Simulation summary

At the r2SCAN level, YScTa2Ge2 [P4mm] shows an Y spin moment magnitude (with SOC) of 0.17 μB, a Sc spin moment magnitude (with SOC) of 0.33 μB and a total spin magnetic moment with spin-orbit coupling of 1.26 μB per formula unit.
At the r2SCAN level, TiVMo3 intermetallic [Cmcm, No. 63] shows a volume-specific absorption cross-section σ_abs/V of a small sphere in H₂O (400–700 nm) of 10 μm²/μm³ and a volume-specific absorption cross-section σ_abs/V of a small sphere in H₂O (700–1350 nm) of 3.4 μm²/μm³.